tantalum (Im$\bar{3}$m, cubic)
functional: LDA
cell volume V: 34.23 Å³
number of atoms in the cell: 2
volume per atom: 17.11 Å³

SbHPOCl3F6 (Pnma)
functional: r2SCAN+rVV10
cell volume V (Z = 4): 909.0 Å³

A15 Mo3Si (Pm-3n)
functional: r2SCAN
cell volume V (8 atoms): 116.6 Å³

Cs$_{3}$Ag$_{3}$As$_{2}$ (R$\bar{3}$m, rhombohedral)
functional: r2SCAN+rVV10
cell volume V (hexagonal axes, 24 atoms): 771.1 Å³

Sc$_{3}$O$_{4}$ (Cmcm, orthorhombic)
functional: r2SCAN
cell volume V (28 atoms): 310.0 Å³

Ta2MoGa (Fm-3m)
functional: r2SCAN
cell volume V: 264.4 Å³
number of atoms in the cell: 16
volume per atom: 16.52 Å³

Ti$_{2}$Nb$_{2}$C$_{3}$ (C2/m, monoclinic)
functional: PET-OMAD-S (machine-learned potential)
cell volume V (Z = 2): 165.1 Å³

inverse perovskite Ba$_{3}$PbO
functional: SevenNet-0 (machine-learned potential)
cell volume V: 171.3 Å³
number of atoms in the cell: 5

YPd$_{2}$Tl$_{3}$ (P6/mmm, hexagonal)
functional: HSE06
cell volume V (6 atoms): 136.0 Å³
volume per atom: 22.67 Å³

B1 magnesium oxide
functional: r2SCAN
cell volume V (Z = 4): 73.84 Å³
volume per atom: 9.230 Å³

SiGe (P3m1)
functional: GFN1-xTB (tight binding)
cell volume V: 139.1 Å³
number of formula units Z: 3
volume per atom: 23.18 Å³

TaAgCu$_{2}$ (Fm$\bar{3}$m, cubic)
functional: SCAN
cell volume V (16 atoms): 224.1 Å³

K$_{4}$Cu$_{4}$Se$_{3}$S (Imm2, orthorhombic)
functional: PET-MAD-S 1.6 (machine-learned potential)
cell volume V: 566.7 Å³
number of formula units Z: 2

Cu$_{4}$As$_{2}$S (P4/mmm, tetragonal)
functional: PBE
cell volume V: 120.3 Å³
number of formula units Z: 1
volume per atom: 17.18 Å³

Cu$_{3}$VSe$_{2}$S$_{2}$ (Cmm2, orthorhombic)
functional: r2SCANh
cell volume V: 331.4 Å³
number of atoms in the cell: 16

BeGa$_{2}$O$_{4}$ (P2$_{1}$/m, monoclinic)
functional: WC
cell volume V: 160.0 Å³
number of formula units Z: 2

Na$_{3}$Mg$_{2}$BiO$_{6}$ (C2/m, monoclinic)
functional: HISS+SOC
cell volume V (Z = 2): 271.6 Å³

BaCaPH (P6$_{3}$mc, hexagonal)
functional: MACE-MPA-0 (machine-learned potential)
cell volume V: 212.7 Å³
number of atoms in the cell: 8
volume per atom: 26.59 Å³

Ir$_{2}$PtCuAl$_{4}$ (C222, orthorhombic)
functional: HSE06
cell volume V (16 atoms): 219.4 Å³
volume per atom: 13.71 Å³

LiIn (Pm-3m)
functional: MACE-MPA-0 (machine-learned potential)
cell volume V: 39.08 Å³
number of formula units Z: 1

Mn$_{2}$ZnAs$_{2}$ (P$\bar{4}$m2, tetragonal)
functional: r2SCAN+rVV10
cell volume V: 98.95 Å³
number of formula units Z: 1
volume per atom: 19.79 Å³

Be3Zn3Te4Se2 (P1)
functional: HSE06
cell volume V: 283.9 Å³
number of formula units Z: 1
volume per atom: 23.66 Å³

MnFePt$_{2}$ (I$\bar{4}$m2, tetragonal)
functional: PBE
cell volume V: 114.3 Å³
number of formula units Z: 2
volume per atom: 14.29 Å³

Na$_{2}$TaO$_{3}$ (C2/m, monoclinic)
functional: PBEsol
cell volume V (24 atoms): 280.0 Å³
volume per atom: 11.67 Å³